First-principles data

| compound | symmetry | system | theory | remark | result |
|---|---|---|---|---|---|
| I4122 CdAs2(110) on Fm-3m SnTe(100), fit 2 | - | - | r²SCAN+rVV10 with HSE06 band edges | - | valence band offset of the film with respect to the substrate -0.748 eV; conduction band offset of the film with respect to the substrate -0.0930 eV |
| NaHg2O2I | P6222, #180 | at 300 K | r2SCAN meta-GGA | - | phonon thermal conductivity 2.5 W/m·K; monoisotopic lattice thermal conductivity 2.5 W/m·K; κL at 100 nm grain size 2.0 W/m·K; phonon thermal diffusivity 1.5 mm²/s; volumetric heat capacity at constant volume 1.69 MJ/(m³ K); Cv-weighted anharmonic phonon linewidth as % of frequency 4.1 |
| a-O60Sr20Ti20 | - | substitutional germanium impurity at the titanium site | HSE06 hybrid DFT | this method failed its lab check; a learned potential made the glass | standard deviation of the (0/-2) trap level above EV among sites 0.15 eV |
| 2L-AgCN2H3 | - | - | r²SCAN+rVV10 | this method failed a lab check: normal stiffness | normal interface stiffness (Knn) 99.9 GPa/nm |
| Mn4CuGa2 | I4/mmm | - | r2SCAN meta-GGA | - | maximum atomic magnetic moment μ_max 3.78 Bohr magnetons; μ0M 0.00 T; spin polarization ratio at the Fermi energy (absolute value) 0.00 %; min(E_non-FM) − EFM -23 meV per magnetic atom |
| Tb2Co2Al | Immm, #71 | - | r2SCAN meta-GGA | - | cell volume per atom 19 Å^3/atom |
| Ba11Hg2Cd4Sb12 | C2/m, #12 | temperature: 300 | Boltzmann equation in PET-MAD, on a structure that the potential relaxed and DFT didn't | - | orientationally averaged κph at T = 300 K from the BTE with MLIP force constants 0.44 W/m·K; average isotopically pure lattice thermal conductivity at 300 K (BTE, machine-learning potential) 0.44 W/m·K; average fractional linewidth Γ/ω at T = 300 K from the phonon BTE with an ML potential 3.41 %; fractional contribution of the wave-like channel to κph at T = 300 K from the BTE using a machine-learning potential (MLP) 35.24 %; 4ph share of the total scattering rate of heat-carrying phonons at 300 K (phonon BTE with an ML potential) 10.2 %; phonon MFP at 50% of cumulative κL at 300 K from the Boltzmann transport equation with an MLIP 6.1 nm |
| Ba2SrPd2 | P4/mbm, #127 | - | r2SCAN meta-GGA | - | nearest-neighbour spacing d(Pd–Pd) 2.93 Å; Sr–Pd nearest-neighbor distance 3.34 Å; Ba–Pd nearest-neighbor distance 3.36 Å |
| Zr2ZnAl | Cmmm, #65 | - | r2SCAN meta-GGA | - | absolute value of eQV_zz/h at the zinc nucleus 9.69 MHz; highest NQR transition frequency for Zn 2.90 MHz; zz component of the Al electric-field-gradient tensor in its principal axis system -2.58 ×10²¹ V/m²; Al quadrupolar asymmetry parameter ηQ 0.01; absolute value of eQV_zz/h at the aluminum nucleus 9.14 MHz; highest NQR transition frequency for Al 2.74 MHz |
| ordered Mg0.5Cd0.5Te0.25Se0.75 | C2, #5 | magnesium vacancy, in the growth that favours it most | r²SCAN+rVV10 with HSE06 band edges | further charges may be stable | E_f(q = +4, EF = E_VBM) 1.55 eV; E_f(q = +3, EF = E_VBM) 1.11 eV; E_f(q = +2, EF = E_VBM) 1.02 eV; E_f(q = 0, EF = E_VBM) 2.27 eV; E_f(q = -1, EF = E_VBM) 2.89 eV; E_f(q = -2, EF = E_VBM) 4.33 eV |
| Na2TlPO4 | I-42m, #121 | (100) surface plane, 14.1 Å film | HSE06 hybrid DFT | - | average distance from each atom to its closest neighbor 1.886 Å; distance between the top and bottom atomic planes of the slab 12.83 Å; minimum interatomic distance 1.530 Å |
| Ba4CoRe2O12 | R-3m | at 300 K | r²SCAN+U | - | phonon frequency below which 50% of the heat is carried for a grain size of 100 nm 67 1/cm; phonon frequency below which 90% of the heat is carried for a grain size of 100 nm 341 1/cm |